r2SCAN run on La5Rh2Bi (I4/mcm) finished: net spin magnetic moment including spin–orbit interaction = 0.77 μB per formula unit
HSE06 run on BaSr2PdO5 (Immm) finished: optical dielectric constant = 5.12, refraction index = 2.26, birefringence = 0.292, below-gap reflectance = 0.150, electronic polarizability = 19.0 Å³ per formula unit
r2SCAN+rVV10 run on PbBi2Te4 on SnSe2 finished: areal binding energy = 13.4 meV/Å², interlayer spacing = 3.49 Å, interfacial dipole = -0.124 eV
r2SCAN run on TaW₇ (P4/mmm), (101) surface, top layer a half-occupied layer of TaW, then 2 W finished: tensile surface stress τ averaged over in-plane directions = 2.7 N/m
r2SCAN with HSE06 band edges run on Sr(OH)₂ (Pnma), H vacancy, 4c site (0.41, 0.25, 0.19) finished: (+/0) level relative to the valence band maximum = 1.68 eV, (+/0) level's depth below the conduction band minimum = 4.24 eV, (0/-) level relative to the valence band maximum = 2.37 eV, (0/-) level's depth below the conduction band minimum = 3.54 eV
PBEsol run on As₂S₂Se (Immm) finished: mean atomic volume = 21.2 Å3/atom
r2SCAN run on NiCu₂Au₈ (C2/m) finished: DOS at the Fermi level = 0.37 per eV per atom
r2SCAN run on BaGeN₂ (Cmce) finished: m_e*[010] = 0.28 mₑ, electron mass parallel to the a-axis = 0.38 mₑ, effective mass of electrons along the crystallographic c axis = 0.49 mₑ